We ran DFT (r2SCAN) on Sr$_{2}$Pt$_{3}$O$_{9}$ [#197] and found that its average phonon frequency is 358 cm-1, its Θ$_{D}$ from the first moment of the phonon DOS is 686 K, its max. phononic bandgap width is 37 cm-1, its zero-point energy (ZPE) is 66.5 meV/atom and its specific heat c$_{v}$ at 298 K is 0.293 J/(g K). When MnPSe$_{3}$ [#148] is calculated with r²SCAN+rVV10, the average Mn vibrational frequency ω$_{av}$ is 129 cm-1, the average P vibrational frequency ω$_{av}$ is 378 cm-1 and the average Se vibrational frequency ω$_{av}$ is 140 cm-1. We ran DFT (r2SCAN) on vlodavetsite (Ca$_{2}$Al(SO$_{4}$)$_{2}$ClF$_{2}$·4H$_{2}$O) and found that its average F vibrational frequency ω$_{av}$ is 304 cm-1. We ran DFT (r2SCAN) on Cr$_{2}$AlC [#160] and found that its average Cr vibrational frequency ω$_{av}$ is 274 cm-1, its average Al vibrational frequency ω$_{av}$ is 277 cm-1 and its average C vibrational frequency ω$_{av}$ is 606 cm-1. We ran r²SCAN+rVV10 on LaScSb [#139] and found that its average La vibrational frequency ω$_{av}$ is 98 cm-1, its average Sc vibrational frequency ω$_{av}$ is 167 cm-1 and its average Sb vibrational frequency ω$_{av}$ is 113 cm-1. When D019 Fe3Ge [P63/mmc] is calculated with DFT (r2SCAN), the average Fe vibrational frequency ω$_{av}$ is 189 cm-1 and the average Ge vibrational frequency ω$_{av}$ is 174 cm-1. We ran r²SCAN+rVV10 on K3SbS3 [P213] and found that its average K vibrational frequency ω$_{av}$ is 113 cm-1, its average Sb vibrational frequency ω$_{av}$ is 121 cm-1 and its average S vibrational frequency ω$_{av}$ is 192 cm-1. We ran DFT (r2SCAN) on Ba12Cl5F19 [P-62m] and found that its average Ba vibrational frequency ω$_{av}$ is 105 cm-1, its average Cl vibrational frequency ω$_{av}$ is 134 cm-1 and its average F vibrational frequency ω$_{av}$ is 217 cm-1. We ran r²SCAN+U on Co3(BO3)2 [P21212] and found that its average Co vibrational frequency ω$_{av}$ is 201 cm-1, its average B vibrational frequency ω$_{av}$ is 880 cm-1 and its average O vibrational frequency ω$_{av}$ is 503 cm-1. When CaHgO$_{2}$ [#166] is calculated with DFT (r2SCAN), the average Ca vibrational frequency ω$_{av}$ is 226 cm-1, the average Hg vibrational frequency ω$_{av}$ is 94 cm-1 and the average O vibrational frequency ω$_{av}$ is 398 cm-1. We ran DFT (r2SCAN) on La$_{5}$Pt$_{2}$O$_{12}$ [#12] and found that its average phonon frequency is 304 cm-1, its Θ$_{D}$ from the first moment of the phonon DOS is 583 K, its max. phononic bandgap width is 0 cm-1, its zero-point energy (ZPE) is 56.5 meV/atom and its specific heat c$_{v}$ at 298 K is 0.303 J/(g K). When MoFe2B4 [Immm] is calculated with DFT (r2SCAN), the average Mo vibrational frequency ω$_{av}$ is 221 cm-1, the average Fe vibrational frequency ω$_{av}$ is 236 cm-1 and the average B vibrational frequency ω$_{av}$ is 594 cm-1. We ran DFT (r2SCAN) on ZnAuF$_{6}$ [#14] and found that its average Zn vibrational frequency ω$_{av}$ is 185 cm-1, its average Au vibrational frequency ω$_{av}$ is 169 cm-1 and its average F vibrational frequency ω$_{av}$ is 290 cm-1. We ran r²SCAN+U on Bi2FePd3O8 [P-1] and found that its average Bi vibrational frequency ω$_{av}$ is 95 cm-1, its average Fe vibrational frequency ω$_{av}$ is 234 cm-1, its average Pd vibrational frequency ω$_{av}$ is 210 cm-1 and its average O vibrational frequency ω$_{av}$ is 431 cm-1. When Ni2P2Se3S3 [P1] is calculated with r²SCAN+rVV10, the average Ni vibrational frequency ω$_{av}$ is 153 cm-1, the average P vibrational frequency ω$_{av}$ is 395 cm-1, the average Se vibrational frequency ω$_{av}$ is 150 cm-1 and the average S vibrational frequency ω$_{av}$ is 253 cm-1. We ran DFT (r2SCAN) on Nb$_{6}$Co$_{16}$Si$_{7}$ G phase and found that its average Nb vibrational frequency ω$_{av}$ is 162 cm-1, its average Co vibrational frequency ω$_{av}$ is 239 cm-1 and its average Si vibrational frequency ω$_{av}$ is 353 cm-1.